Simulation summary

* chalcopyrite LiAlTe₂, Mg-on-Li substitution: HSE transition level (1−/1+) above E_v 2.68 eV, transition level (1−/1+) below E_c 0.40 eV
* Rb2MnCl2F4 [I4/mmm]: HSE maximum absolute local magnetic moment on Mn (atomic-sphere integration) 2.62 μB